Simulation summary

When the (0001) face of barium cobalt niobate (space group P$\bar{3}$m1) (terminated by half a plane of Co over BaO$_{3}$) is calculated with r²SCAN+U, the energy of the lowest unoccupied surface state below the CBM is 0.27 eV and the isotropic surface stress f (tensile positive) is -1.3 N/m. When the (20$\bar{1}$) face of gallium orthovanadate (space group C2/m) (terminated by O over V and O) is calculated with r²SCAN, the energy of the lowest unoccupied surface state below the CBM is 0.23 eV and the isotropic surface stress f (tensile positive) is 4.3 N/m. When the (131) surface of Ca5As4P4 (space group C2/m) (ending in P over As) is calculated with r²SCAN, the energy of the lowest unoccupied surface state below the CBM is 0.27 eV and the isotropic surface stress f (tensile positive) is 0.6 N/m. We ran r²SCAN on orthorhombic ScNbIr2Sb2(1 0 0) (space group Pmn2_1) (ScNbIr2Sb2-terminated, with ScNbIr2Sb2 beneath) and found that its energy of the lowest unoccupied surface state below the CBM is 0.49 eV and its isotropic surface stress f (tensile positive) is 1.6 N/m.